Computed values

crystal; symmetry; case; theory; result
Sc3Cu3Se4S2; Cm; -; DFT (PBEsol); "harmonic average of the effective mass of holes over crystal directions 0.327 m_e; VRH shear modulus G 34.12 GPa; Hill Young's modulus EH 90.27 GPa; highest Γ-point phonon frequency of the simulation cell 344.5 cm⁻¹; mixing energy relative to ScCuSe2 and ScCuS2 in the P3m1 structure 2.873 meV atom⁻¹; Poisson's ratio (Voigt–Reuss–Hill average) 0.323"
strontium zinc oxide; Pnma, no. 62; N replacing O (NO), 4c site (0.26, 0.25, 0.46); HSE06 hybrid DFT; "E_ZPL (hole capture, initial charge -1) 2.09 eV; lattice relaxation energy for hole capture by the -1 charge state 0.89 eV; average phonon energy ⟨ħω⟩ for hole trapping at a defect of charge -1 49 meV; S (Huang–Rhys, lower bound) for h⁺ capture at q = -1 18.3; classical nonradiative hole-trapping barrier (defect charge -1 before capture) 0.41 eV; photoluminescence peak energy for radiative recombination of a valence-band hole with the defect in charge state -1 1.20 eV"